First-principles data

ordered Cs0.5K0.5SnI3 in #8; r²SCAN+rVV10; density 4.32 g/cm³; cohesive energy 2.71 eV/atom
B1 KH; r²SCAN+rVV10; density 1.50 g/cm³; energy above competing phases -88 meV/atom; cohesive energy 1.94 eV/atom [lab value: density 1.43 g/cm³ (B1), cohesive energy 1.89 eV per atom]
BaHoFe4O7 in #5; r²SCAN+U; density 5.95 g/cm³; energy above competing phases 45 meV/atom
LiLa2CCl2 in #164; DFT-r2SCAN; density 4.70 g/cm³; cohesive energy 4.80 eV/atom; states at Fermi level 0.254 per eV per atom
HfZrSi4 in I-4m2; DFT-r2SCAN; density 6.42 g/cm³; energy above competing phases 5 meV/atom; cohesive energy 5.73 eV/atom; states at Fermi level 0.22 per eV per atom
CdNiF6 in R-3; r²SCAN+U; density 4.83 g/cm³; energy above competing phases -68 meV/atom
AgIrF7 in #74; DFT-r2SCAN; density 4.80 g/cm³; cohesive energy 3.34 eV/atom; states at Fermi level 0.60 per eV per atom
LaLu2BiO6 in #31; DFT-r2SCAN; density 9.04 g/cm³; cohesive energy 6.35 eV/atom
LaCrO3 in R-3c; DFT-r2SCAN; density 6.78 g/cm³; energy above competing phases -126 meV/atom; cohesive energy 6.37 eV/atom [lab value: LaCrO3 (Pnma): density 6.7 g/cm³]
Hf3SbN in #63; r²SCAN+rVV10; density 12.88 g/cm³; cohesive energy 6.64 eV/atom; states at Fermi level 0.28 per eV per atom
Th3SiAs2 in P4/nmm; DFT-PBE; density 8.87 g/cm³; energy above competing phases 11 meV/atom; cohesive energy 6.04 eV/atom; states at Fermi level 0.53 per eV per atom
CaRe2P2 in #139; DFT-r2SCAN; density 9.44 g/cm³; cohesive energy 5.35 eV/atom; states at Fermi level 0.666 per eV per atom
PtPb4 in #125; DFT-PBE; density 11.94 g/cm³; energy above competing phases -23 meV/atom; cohesive energy 3.58 eV/atom; states at Fermi level 0.55 per eV per atom
Ti4ON3 in #221; DFT-r2SCAN; density 5.44 g/cm³; energy above competing phases 59 meV/atom; cohesive energy 6.59 eV/atom; states at Fermi level 0.47 per eV per atom
zinc-blende ZnS in F-43m, +1.5% biaxial strain in the (001) plane; DFT-PBEsol; density 4.179 g/cm³; mean distance to the nearest neighbour 2.326 Å; shortest distance from S to its first shell of neighbours 2.326 Å; longest distance from S to its first shell of neighbours 2.326 Å [lab value: unstrained ZnS (sphalerite, F-43m): density 4.079 g/cm³]
Zr3Sn in #139; DFT-r2SCAN; density 7.21 g/cm³; cohesive energy 5.45 eV/atom; states at Fermi level 0.84 per eV per atom
CPNF2 in Pmn21; r²SCAN+D4; density 1.93 g/cm³; energy above competing phases 605 meV/atom
K2Co3V2O8(OH)2 in #12; r²SCAN+U; density 3.76 g/cm³; energy above competing phases -19 meV/atom
Na5CrCl8 in #65; r²SCAN+U+rVV10; density 2.26 g/cm³; energy above competing phases 12 meV/atom
Hf2Cr3Re in #194; DFT-r2SCAN; density 12.53 g/cm³; cohesive energy 5.21 eV/atom; states at Fermi level 0.524 per eV per atom
Pb2GaOsO6 in #12; DFT-r2SCAN; density 10.46 g/cm³; cohesive energy 4.73 eV/atom
PbSnAs2 in #156; DFT-r2SCAN; density 6.57 g/cm³; energy above competing phases 82 meV/atom; cohesive energy 2.95 eV/atom; states at Fermi level 0.12 per eV per atom
ThPo in P-6m2; r²SCAN+rVV10; density 10.97 g/cm³; energy above competing phases 52 meV/atom; cohesive energy 5.28 eV/atom; states at Fermi level 0.26 per eV per atom
Bi2CdSe4 in C2/m; r²SCAN+rVV10; density 7.31 g/cm³; energy above competing phases 5 meV/atom; cohesive energy 2.98 eV/atom
Pb2OF2 in P42/nmc; DFT-PBE; density 7.52 g/cm³; energy above competing phases -12 meV/atom; cohesive energy 4.14 eV/atom [lab value: density 8.16 g/cm³ (single crystal, measured density)]
TlFe3Te3 in #11; r²SCAN+rVV10; density 7.61 g/cm³; energy above competing phases 24 meV/atom; cohesive energy 3.64 eV/atom; states at Fermi level 0.62 per eV per atom
ZnAlF5 in #71; DFT-r2SCAN; density 3.87 g/cm³; energy above competing phases 43 meV/atom; cohesive energy 4.63 eV/atom
PtCu3 in Pm-3m; DFT-r2SCAN; density 12.81 g/cm³; energy above competing phases -33 meV/atom; cohesive energy 4.50 eV/atom; states at Fermi level 0.39 per eV per atom
NaAgF4 in #12; DFT-r2SCAN; density 4.24 g/cm³; energy above competing phases 18 meV/atom; cohesive energy 3.12 eV/atom [lab value: NaAgF4 (KBrF4 type, I4/mcm): density 4.23 g/cm³ (powder, X-ray density)]
WTe2Cl4 in #8; r²SCAN+D4; density 4.64 g/cm³; energy above competing phases 88 meV/atom
BaNiO2 in #19; r²SCAN+U; density 6.09 g/cm³
Na2SrHgSb2 in Pmc21; DFT-r2SCAN; density 5.42 g/cm³; energy above competing phases -25 meV/atom; cohesive energy 2.30 eV/atom